{"formula": "CaPt3B", "sg": "P4mm, no. 99", "xc": "r2SCAN+D3(BJ)-ATM", "average volume per atom [Å^3/atom]": 15.6}